First-principles data

According to r2SCAN+rVV10, ZrSn$_2$SSe$_5$ (P3m1) has a unit cell volume (9 atoms) of 230.8 Å³.